## monoclinic PdP2 (C2/c), conduction electrons
HSE06 + spin-orbit coupling results
S (300 K, doping 1e+18 cm⁻³): -412 μV K⁻¹
S (300 K, doping 1e+19 cm⁻³): -224 μV K⁻¹
S (300 K, doping 1e+20 cm⁻³): -91 μV K⁻¹
S (300 K, doping 1e+21 cm⁻³): -40 μV K⁻¹

## Nd2NiO4 (P42/ncm)
HSE06 hybrid DFT results
ε_inf: 4.48
optical refractive index: 2.12
Δn: 0.067
normal-incidence reflectivity from ε_∞: 0.128
electronic polarizability volume: 11.8 Å³ per formula unit

## tetragonal YScAg2 (P4/mmm)
r2SCAN meta-GGA results
average atomic basin volume of yttrium from Bader analysis: 17.2 Å3
average atomic basin volume of scandium from Bader analysis: 12.2 Å3
average atomic basin volume of silver from Bader analysis: 28.9 Å3

## orthorhombic ZnScRhO4 (Imma)
r2SCAN meta-GGA results
mean static relative permittivity ε_s: 12.7
average polar optical phonon (POP) energy: 62 meV
average phonon energy: 46 meV

## YF3 (P-3c1)
r2SCAN meta-GGA results
shortest Y–F bond length: 2.26 Å

## scheelite-type SrCrO4
r2SCAN meta-GGA results
energy separation ΔE to the next valence band: 0.00 eV

## PdS2/WSSe heterobilayer
HSE06 with r²SCAN's spin-orbit shift results
computed band gap E_g of the bottom layer: 1.904 eV
computed band gap E_g of the top layer: 2.214 eV

## Ba2Pd4Ge3As (P-4m2)
r2SCAN meta-GGA results
Ba-site V_zz: 1.31 ×10²¹ V/m²
η_Q(Ba): 0.16
Ba quadrupolar coupling magnitude: 7.46 MHz
max. NQR freq. (Ba): 3.74 MHz
As-site V_zz: -12.8 ×10²¹ V/m²
η_Q(As): 0.00

## RbV3O8 (P21/m), electrons
r²SCAN + spin-orbit coupling results
S (300 K, doping 1e+18 cm⁻³): -652 μV K⁻¹
S (300 K, doping 1e+19 cm⁻³): -454 μV K⁻¹
S (300 K, doping 1e+20 cm⁻³): -256 μV K⁻¹
S (300 K, doping 1e+21 cm⁻³): -73 μV K⁻¹

## orthorhombic NiTiS2 (Pnma)
r2SCAN meta-GGA results
bulk modulus B_0: 109 GPa

## Hf4CuGa (P4/mcc), neutral Hf vacancy, 24-atom cell
rev-vdW-DF2 results
N(E) within ~0.4 eV of E_F: 0.982 states/eV per atom

## Na3POS3 (Cmc21), electrons
HSE06 + spin-orbit coupling results
S (600 K, doping 1e+18 cm⁻³): -532 μV K⁻¹
S (600 K, doping 1e+19 cm⁻³): -336 μV K⁻¹
S (600 K, doping 1e+20 cm⁻³): -162 μV K⁻¹
S (600 K, doping 1e+21 cm⁻³): -75 μV K⁻¹

## Mg23Sb3N3 (P4mm), wavelength: 800, thickness: 10
r2SCAN meta-GGA results
b*: 18
C*: 18
flat-surface absorptance averaged over the solar spectrum: 27 %
visible light transmission (VLT) at 10 nm film thickness: 46 %
photon-energy span of the hyperbolic band: 0.08 eV
absolute reflectance anisotropy between polarizations at 800 nm: 7 points

## tetragonal WAg2Ni (P4/mmm)
PET-OMat-S (machine-learned potential) results
remark: doubtful: the cell is unstable against strain in DFT
C11: 177.2 GPa
C12: 219.1 GPa
C13: 111.1 GPa
C33: 195.9 GPa
C44: 41.31 GPa

## monoclinic Ca2RhTaO6 (P21/c), hole transport
r²SCAN + spin-orbit coupling results
remark: The undoped crystal's own electrons and holes change the coefficient by 10 μV/K or more up to 10¹⁸ per cm³ at 900 K, and the second set's often at heavier doping and lower temperature too. Those values hang on the gap, and on giving electrons and holes the same relaxation time. r2SCAN usually makes a gap too narrow. HSE06 gives these bands a gap of 2.93 eV; The holes are so heavy that they may hop rather than move in bands, which the calculation assumes
max. power factor/τ (T = 300 K): 16 ×10¹⁰ W/(m K² s)
max. power factor/τ (T = 600 K): 24 ×10¹⁰ W/(m K² s)
max. power factor/τ (T = 900 K): 28 ×10¹⁰ W/(m K² s)

## monoclinic Ba2Ni2In3 (C2/m)
r2SCAN meta-GGA results
interband ε_2 at 3 eV: 10
interband ε_2 at 5 eV: 5.9